Simulation summary

r2SCAN+rVV10 gives KICl2 [P21/c] a volume of the unit cell (32 atoms) of 1027 Å³.

r²SCAN predicts that monoclinic Na₃Mg₂SbO₆ [#12] has a cell volume (Z = 2) of 263.3 Å³.

r²SCAN predicts that hexagonal Ti₂CSe [#194] has a cell volume V (Z = 2) of 107.4 Å³.

r2SCAN+rVV10 predicts that hexagonal strontium nickelate [#194] has a volume of the conventional unit cell of 116.8 Å³, a number of formula units Z of 2 and a volume per atom of 11.68 Å³.

r²SCAN gives tetragonal AgNi₂VS₄ [#111] a cell volume (8 atoms) of 165.8 Å³.

r²SCAN gives tetragonal Sc₁₀C₃Sb₄ [#139] a cell volume V (Z = 2) of 661.0 Å³ and a volume per atom of 19.44 Å³.

r²SCAN predicts that tetragonal Tl₄Sr₈Nb₁₁ReO₄₀ [#75] has a unit cell volume (64 atoms) of 932.5 Å³.

r²SCAN predicts that tetragonal FeCo₅Ga₂ [#123] has a unit-cell volume of 92.00 Å³ and a number of formula units Z of 1.

PBEsol predicts that Heusler HfCo2Sn [Fm-3m] has a conventional cell volume (16 atoms) of 234.3 Å³ and a volume per atom of 14.65 Å³.

r²SCAN predicts that orthorhombic Hf₃ZrH₄ [#65] has a unit cell volume (16 atoms) of 201.0 Å³ and a volume per atom of 12.56 Å³.

PBEsol gives monoclinic Y₂Mo₂C₃ [#12] a unit cell volume (Z = 2) of 202.2 Å³ and a volume per atom of 14.44 Å³.

PBE0-1/3 predicts that tetragonal Ag₂HgSnS₄ [#121] has a unit cell volume (16 atoms) of 395.0 Å³ and a volume per atom of 24.69 Å³.

r²SCAN predicts that cubic AuCd [#225] has a unit cell volume (8 atoms) of 174.0 Å³.

r²SCAN gives tetragonal In₂Ga₂AsSb₃ [#99] a cell volume V (8 atoms) of 201.0 Å³ and a volume per atom of 25.13 Å³.

PBEsol predicts that SrPd5Sn3 [Pnma] has a conventional cell volume of 699.1 Å³ and a number of formula units Z of 4.

r2SCAN+rVV10 gives Rb2K5O2Br3 [I4/mmm] a unit cell volume of 722.4 Å³ and a number of formula units Z of 2.